Simulation summary

compound, symmetry, theory, result
Ag₂IBr, Imm2, GGA-PBE, unit cell volume 866.5 Å³; number of formula units Z 8
AlInO3, R-3, SevenNet-0 (machine-learned potential), cell volume V (hexagonal axes) 326.5 Å³; number of atoms in the cell 30; volume per atom 10.88 Å³
FeB-type TiSi, -, GGA-PBE, cell volume 119.3 Å³; number of atoms in the cell 8
LaSi5, Immm, r²SCAN, volume of the unit cell (Z = 2) 224.5 Å³
ScTi3N4, Cmmm, r²SCAN, unit cell volume 158.1 Å³; number of atoms in the cell 16; volume per atom 9.880 Å³
NaCl-type LiH, -, GGA-PBEsol, unit cell volume (8 atoms) 63.07 Å³
ordered Sn₀.₅Si₀.₅O₂, P-3m1, GGA-PBEsol, volume of the unit cell 270.6 Å³; number of atoms in the cell 12
NpAg₂KBr₈, P-1, r2SCAN+U, cell volume (12 atoms) 411.5 Å³; volume per atom 34.29 Å³
γ-TiCu, P4/nmm, PET-OMat-S (machine-learned potential), cell volume (Z = 2) 57.36 Å³
2H-SiC, P63mc, PW91, unit cell volume 42.07 Å³; number of formula units Z 2
Al₃Ga₂Sc₃N₈, Pm, GGA-PBEsol, cell volume V 191.0 Å³; number of formula units Z 1
Ti₂MgBaO₆, R3, r²SCAN, unit cell volume (hexagonal axes) 359.1 Å³; number of atoms in the cell 30; volume per atom 11.97 Å³